Within HSE06, AuCu2La (P4/mmm, no. 123) (with the lattice vectors of LaPd2Au) is found to have a wavenumber of the lowest-lying optical phonon at the Brillouin zone centre (negative if imaginary) of -88.59 cm-1. Within HSE06, Al5Ir (Pmmm, no. 47) (+2.4% (010) biaxial strain, out-of-plane dimension fixed) is found to have a wavenumber of the lowest-lying optical phonon at the Brillouin zone centre (negative if imaginary) of 97.25 cm-1.